Computed values

r²SCAN+rVV10 gives C10H8Cl4N2Re (Pc, No. 7) a n(N 2p) per atom summed over filled states of 3.4, a DOS-weighted average of E − E_VBM over occupied N 2p states of -5.69 eV, a n(H 1s) per atom summed over filled states of 0.6, a DOS-weighted average of E − E_VBM over occupied H 1s states of -6.16 eV, a n(Re 5d) per atom summed over filled states of 4.9 and a DOS-weighted average of E − E_VBM over occupied Re 5d states of -2.91 eV. r²SCAN with HSE06 band edges gives a Ca antisite on the Ba site in BaCaC2O6 (P321, No. 150) (remark: further charges may be stable) a number of unpaired electrons in the +1 charge state of 1 and a number of unpaired electrons in the 0 charge state of 0.00. PET-OMat-S (machine-learned potential) predicts that a neutral Pt antisite on the Pd site (site 3 of 3) in Pd3PtFe4 (Pmma, No. 51) (32-atom supercell, referenced to the pure elements) has a formation energy of -0.34 eV. HSE06 hybrid DFT predicts that a chemically disordered alloy of Hf0.75Zr0.25O2 (Pbca, No. 61) has a conduction band edge near k = (0.37, 0, 0) relative to the VBM of 5.74 eV. r²SCAN + spin-orbit coupling gives holes in Ga2SrTe4 (Cccm, No. 66) (remark: The undoped crystal's own electrons and holes change the coefficient by 10 μV/K or more up to 10¹⁸ per cm³ at 600 K and up to 10¹⁹ at 900 K, and the second set's often at heavier doping and lower temperature too. Those values, of which some even have their sign reversed, hang on the gap, and on giving electrons and holes the same relaxation time. r2SCAN usually makes a gap too narrow. HSE06 gives these bands a gap of 0.85 eV) an absolute Seebeck coefficient S(T = 300 K) at doping level N = 1e+18 cm⁻³ of 492 μV K⁻¹, an absolute Seebeck coefficient S(T = 300 K) at doping level N = 1e+19 cm⁻³ of 299 μV K⁻¹, an absolute Seebeck coefficient S(T = 300 K) at doping level N = 1e+20 cm⁻³ of 135 μV K⁻¹ and an absolute Seebeck coefficient S(T = 300 K) at doping level N = 1e+21 cm⁻³ of 47 μV K⁻¹. r2SCAN meta-GGA gives K4P2O6·4H2O (Cc, No. 9) an average on-site force constant of K of 39 N/m, an average on-site force constant of H of 248 N/m, an average on-site force constant of P of 902 N/m and an average on-site force constant of O of 384 N/m. r2SCAN meta-GGA gives Al2BeC2 (R3m, No. 160) an E_f of -0.20 eV per atom. r2SCAN meta-GGA gives AlMnCu2 Heusler alloy a small-sphere absorption in water over the 400–700 nm range of 25 μm²/μm³ and a small-sphere absorption in water over the 700–1350 nm range of 4.6 μm²/μm³. r2SCAN meta-GGA predicts that Zn2Cd2SF6 (Fd-3m, No. 227) has an E_above_hull of 47 meV atom⁻¹, an atomisation energy per atom of 3.41 eV per atom and a theoretical density of 5.38 g cm⁻³. r2SCAN meta-GGA predicts that CsSbO2 (C2/c, No. 15) (at a temperature of 300 K) has a median phonon MFP for thermal transport of 5.4 nm, a median speed of heat-carrying phonons of 1.9 km/s and a median heat-carrier lifetime of 4.1 ps. r2SCAN meta-GGA gives Ca3Ta2O8 (Cmce) (at 300 K) a 50% quantile of the κ_L-weighted phonon frequency distribution for a 100 nm grain size of 59 cm^-1 and a 90% quantile of the κ_L-weighted phonon frequency distribution for a 100 nm grain size of 215 cm^-1. r2SCAN meta-GGA predicts that NbTi2As2 (P4/mbm, No. 127) has an average volume of titanium atoms by Bader partitioning of 10.8 Å^3, an average volume of niobium atoms by Bader partitioning of 18.4 Å^3 and an average volume of arsenic atoms by Bader partitioning of 20.6 Å^3.